First-principles data

Crystal & Space group & Functional & Result \\
\hline
Pd$_{7}$Mg$_{3}$Si$_{4}$ & C2/m & r²SCAN & D(E$_{F}$) 0.31 per eV per atom \\
CaPt3AuB & P6/mmm & r²SCAN & bare intraband plasma frequency ħω_p 4.65 eV; lowest unscreened intraband plasma energy over electric-field directions 3.50 eV; −Re(ε)/Im(ε) at a wavelength of 633 nm 0.26; fraction of incident sunlight absorbed by an opaque specimen 39 %; daylight transmittance of a 10 nm film 27 %; hyperbolic bandwidth 0.00 eV \\